Calculated properties

Calculations on the Hf-Ti-Ru compound Hf2TiRu3 in P4/mmm, No. 123 with r2SCAN meta-GGA yield a real part of the dielectric function at 633 nm of 15 and an imaginary relative permittivity (2nk) at 633 nm of 28.

With r2SCAN meta-GGA, we obtain for the Y-Pd-Zn compound Y2PdZn in P4/mmm, No. 123 a real part of the dielectric function at 633 nm of -2.6 and an imaginary relative permittivity (2nk) at 633 nm of 9.1.

Calculations on La4Y3S8 in C2/m with r²SCAN+rVV10 yield a real part of the dielectric function at 633 nm of -0.61 and an imaginary relative permittivity (2nk) at 633 nm of 1.4.

Calculations on the Ra-Hg compound RaHg4 in I4/mmm, No. 139 with r2SCAN meta-GGA yield a real part of the dielectric function at 633 nm of -9.3 and an imaginary relative permittivity (2nk) at 633 nm of 20.

With r2SCAN meta-GGA, we obtain for ordered In0.5Al0.5 in P2_1/m, No. 11 a real part of the dielectric function at 633 nm of -51 and an imaginary relative permittivity (2nk) at 633 nm of 21.

With r2SCAN meta-GGA, we obtain for ScAl3 in P63/mmc a real part of the dielectric function at 633 nm of 3.0 and an imaginary relative permittivity (2nk) at 633 nm of 30.

With r2SCAN meta-GGA, we obtain for LaRh3GaB (lanthanum rhodium gallium boride) in Cmcm, No. 63 a real part of the dielectric function at 633 nm of 1.6 and an imaginary relative permittivity (2nk) at 633 nm of 20.

Calculations on Sr3Au4Si2 (strontium gold silicide) in C2/m, No. 12 with r2SCAN meta-GGA yield a real part of the dielectric function at 633 nm of -4.0 and an imaginary relative permittivity (2nk) at 633 nm of 13.

Calculations on the Sr-Au-Zn-Al compound Sr2AuZn4Al3 in P-4m2, No. 115 with r2SCAN meta-GGA yield a real part of the dielectric function at 633 nm of -8.6 and an imaginary relative permittivity (2nk) at 633 nm of 19.

With r2SCAN meta-GGA, we obtain for the Y-Pd-Al compound Y3Pd4Al7 in C2/m, No. 12 a real part of the dielectric function at 633 nm of -8.9 and an imaginary relative permittivity (2nk) at 633 nm of 18.

With r2SCAN meta-GGA, we obtain for Hf2CuSi4 in Cmcm a real part of the dielectric function at 633 nm of 5.1 and an imaginary relative permittivity (2nk) at 633 nm of 24.

Calculations on the La-Au-Ga compound LaAu2Ga3 in C2/m, No. 12 with r2SCAN meta-GGA yield a real part of the dielectric function at 633 nm of -4.8 and an imaginary relative permittivity (2nk) at 633 nm of 20.

Calculations on the Ag-Au-Zn compound Ag2Au8Zn3 in Cmmm, No. 65 with r2SCAN meta-GGA yield a real part of the dielectric function at 633 nm of -17 and an imaginary relative permittivity (2nk) at 633 nm of 10.

Calculations on the Ru-Ir compound RuIr2 in I4/mmm, No. 139 with r2SCAN meta-GGA yield a real part of the dielectric function at 633 nm of -24 and an imaginary relative permittivity (2nk) at 633 nm of 41.

With r2SCAN meta-GGA, we obtain for Ag7Sb (silver antimonide) in Fm-3m, No. 225 a real part of the dielectric function at 633 nm of -19 and an imaginary relative permittivity (2nk) at 633 nm of 10.

With r2SCAN meta-GGA, we obtain for the Sr-Ca-Zn-Ga compound SrCa2Zn2Ga2 in R-3m, No. 166 a real part of the dielectric function at 633 nm of -7.8 and an imaginary relative permittivity (2nk) at 633 nm of 25.

Calculations on La2SiP4 in P21/m with r2SCAN meta-GGA yield a real part of the dielectric function at 633 nm of 10 and an imaginary relative permittivity (2nk) at 633 nm of 4.5.

Calculations on the Na-Au-Hg compound Na8AuHg2 in C2/m, No. 12 with r2SCAN meta-GGA yield a real part of the dielectric function at 633 nm of -14 and an imaginary relative permittivity (2nk) at 633 nm of 8.0.

Calculations on Sr2PdCuN (strontium palladium copper nitride) in P4/mmm, No. 123 with r2SCAN meta-GGA yield a real part of the dielectric function at 633 nm of 7.9 and an imaginary relative permittivity (2nk) at 633 nm of 14.

With r²SCAN+rVV10, we obtain for CaLaAu2Sb2 (calcium lanthanum gold antimonide) in P6_3/mmc, No. 194 a real part of the dielectric function at 633 nm of 6.7 and an imaginary relative permittivity (2nk) at 633 nm of 11.

Calculations on Heusler YPd2Bi with r2SCAN meta-GGA yield a real part of the dielectric function at 633 nm of -12 and an imaginary relative permittivity (2nk) at 633 nm of 17.

With r2SCAN meta-GGA, we obtain for Pd2Cu2Au7 in Immm a real part of the dielectric function at 633 nm of -6.8 and an imaginary relative permittivity (2nk) at 633 nm of 14.

Calculations on Ru4Al3P (ruthenium aluminum phosphide) in Pmmm, No. 47 with r2SCAN meta-GGA yield a real part of the dielectric function at 633 nm of 6.6 and an imaginary relative permittivity (2nk) at 633 nm of 7.4.

With r2SCAN meta-GGA, we obtain for the Mg-Rh-Sn compound MgRh4Sn2 in R-3m, No. 166 a real part of the dielectric function at 633 nm of -5.1 and an imaginary relative permittivity (2nk) at 633 nm of 16.

Calculations on the Sr-Mg-Ni compound SrMg2Ni2 in I4/mmm, No. 139 with r2SCAN meta-GGA yield a real part of the dielectric function at 633 nm of -7.4 and an imaginary relative permittivity (2nk) at 633 nm of 21.

Calculations on LaTa2O6 in C2/m with r2SCAN meta-GGA yield a real part of the dielectric function at 633 nm of 3.3 and an imaginary relative permittivity (2nk) at 633 nm of 0.46.

With r²SCAN+rVV10, we obtain for MgSn2Sb2 (magnesium tin antimonide) in Cmc2_1, No. 36 a real part of the dielectric function at 633 nm of -2.8 and an imaginary relative permittivity (2nk) at 633 nm of 36.

With r²SCAN+rVV10, we obtain for CaBi2Sb in P4/mmm a real part of the dielectric function at 633 nm of -24 and an imaginary relative permittivity (2nk) at 633 nm of 19.

With r2SCAN meta-GGA, we obtain for the Y-Mg-Au-Al compound YMgAu4Al2 in R-3m, No. 166 a real part of the dielectric function at 633 nm of -13 and an imaginary relative permittivity (2nk) at 633 nm of 12.

With r2SCAN meta-GGA, we obtain for the Mg-Zr-Rh compound MgZr2Rh2 in Immm, No. 71 a real part of the dielectric function at 633 nm of 1.7 and an imaginary relative permittivity (2nk) at 633 nm of 18.

With r2SCAN meta-GGA, we obtain for V5Re4 in I4/mmm a real part of the dielectric function at 633 nm of 5.9 and an imaginary relative permittivity (2nk) at 633 nm of 25.